DFT results

TaB₂ (0001) [P6/mmm]/InSe (0001) [P6̄m2] stack / r²SCAN+rVV10 (remark: this method failed a lab check: work of separation) / work of separation: 1.86 J/m²
orthorhombic Lu₃BC₃ [Cmcm], free carriers (electrons) / HSE06+SOC / highest power factor over relaxation time (300 K): 2.0 ×10¹⁰ W/(m K² s) / highest power factor over relaxation time (600 K): 3.8 ×10¹⁰ W/(m K² s) / highest power factor over relaxation time (900 K): 6.4 ×10¹⁰ W/(m K² s)
hexagonal Sc₃CoAl₃Ge₂ [P6̄2m], +1.5% biaxial strain in the (10-10) plane / PBEsol / volume: 16.8 Å³/atom
orthorhombic RbP₅ [Pmc2₁] / r²SCAN+rVV10 / elastic constant (C44): 13.8 GPa / elastic constant (C55): 14.5 GPa / elastic constant (C66): 8.5 GPa
La3Au2In [P4/mmm] / r²SCAN / electrons per atom (filled shells, La 5d): 2.2 / band centre from the Fermi level (filled shells, La 5d): -2.21 eV / electrons per atom (filled shells, La 4f): 0.2 / band centre from the Fermi level (filled shells, La 4f): -1.74 eV / electrons per atom (filled shells, Au 5d): 9.6 / band centre from the Fermi level (filled shells, Au 5d): -4.88 eV
hexagonal CaAuAs [P6̄m2] / PBEsol+D3(BJ) / calculated band gap: 0.00 eV
NaTlMgBr6 [P-31c] / r²SCAN+rVV10 / nearest neighbours (Mg–Br): 2.67 Å / nearest neighbours (Tl–Br): 2.76 Å / nearest neighbours (Na–Br): 2.95 Å
CsNb4Br11 [Pmma], Se on Br's site, site 4j at 0.09 0.5 0.22 / r²SCAN+rVV10 with HSE06 band edges / zero phonon line (hole capture at charge -1): 0.89 eV / relaxation energy (hole capture at charge -1): 0.28 eV / mean phonon energy (hole capture at charge -1): 20 meV / lower bound on the Huang Rhys factor (hole capture at charge -1): 14.0 / classical barrier to nonradiative capture (hole capture at charge -1): 0.34 eV / emission peak if radiative (hole capture at charge -1): 0.62 eV
hexagonal Ba₂Zn₆Si₃ [P6̄2m] / r²SCAN / shear modulus: 35 GPa / Young's modulus: 88 GPa
orthorhombic CaYPd₂Al₄ [Amm2] / r²SCAN / interband ε2 (3 eV): 10 / interband ε2 (5 eV): 5.8
monoclinic Y₈Pd₂Zn [C2/m] / r²SCAN / electrons per atom (filled shells, Y 4d): 2.1 / band centre from the Fermi level (filled shells, Y 4d): -1.26 eV / electrons per atom (filled shells, Pd 4d): 9.2 / band centre from the Fermi level (filled shells, Pd 4d): -3.41 eV / electrons per atom (filled shells, Zn 3d): 9.9 / band centre from the Fermi level (filled shells, Zn 3d): -7.07 eV
κ-Hf₉W₄Fe / r²SCAN / shear modulus: 55.4 GPa / Young's modulus: 147 GPa / Poisson ratio: 0.33 / density: 14.5 g/cm³ / hydrostatic bulk modulus: 145 GPa / universal anisotropy index: 0.01
orthorhombic K₂CaHgSb₂ [Ibam] / r²SCAN+rVV10 / volume: 34.5 Å³/atom
NH4Cl [P63mc] / r²SCAN / r2SCAN gap without the coupling: 5.76 eV
tetragonal Ba(O₂)₅ [P4/mmm] / r²SCAN+rVV10 / energy above hull: 189 meV/atom / cohesive energy: 3.24 eV/atom / density: 2.55 g/cm³
Cs2KRhF6 [Fm-3m], electrons / HSE06+SOC / Seebeck coefficient at 300 K (doping 1e+18 per cm³): -712 μV/K / Seebeck coefficient at 300 K (doping 1e+19 per cm³): -514 μV/K / Seebeck coefficient at 300 K (doping 1e+20 per cm³): -317 μV/K / Seebeck coefficient at 300 K (doping 1e+21 per cm³): -130 μV/K